Calculated properties

With r²SCAN, we obtain for rhombohedral CaMnSe2 (R-3m, rhombohedral) a compression modulus of 61 GPa.